Simulation summary

Q: What does r2SCAN+rVV10 give for an InSe/GeBi2Te4 van der Waals heterostructure?
A: The interlayer binding energy per unit area is 12.8 meV/Å^2, the vertical distance between the layers is 3.59 angstrom and the potential step due to the interface dipole is 0.0226 eV.

Q: What does r2SCAN+rVV10 give for a MgPSe3/BiTeBr van der Waals heterostructure?
A: The interlayer binding energy per unit area is 10.32 meV/Å^2 and the vertical distance between the layers is 3.546 angstrom.

Task: estimate the r2SCAN+rVV10 result for BiTeBr on GaS.
Answer: interlayer binding energy per unit area 10.8 meV/Å^2, vertical distance between the layers 3.44 angstrom and potential step due to the interface dipole 0.00592 eV

Q: What does r2SCAN+rVV10 give for a GaSe/SnSe2 van der Waals heterostructure?
A: The interlayer binding energy per unit area is 12.3 meV/Å^2, the vertical distance between the layers is 3.58 angstrom and the potential step due to the interface dipole is -0.0467 eV.

Task: estimate the r2SCAN+rVV10 result for a SnSe2/MoSeTe van der Waals heterostructure (remark: unreliable, as it has next to no gap).
Answer: interlayer binding energy per unit area 15.27 meV/Å^2, vertical distance between the layers 3.676 angstrom and potential step due to the interface dipole 0.434 eV

Q: What does r2SCAN+rVV10 give for a CF/BiOI van der Waals heterostructure?
A: The interlayer binding energy per unit area is 11.6 meV/Å^2 and the vertical distance between the layers is 3.21 angstrom.